Simulation summary

Cs1 F6 Na1 Ti1 [No. 57] by DFT (r2SCAN) => high-frequency dielectric constant ε∞ 2.18, ionic permittivity 5.72, n 1.48, birefringence δ 0.009, reflectivity below the band gap 0.037, electronic polarisability 10.1 Å³ per formula unit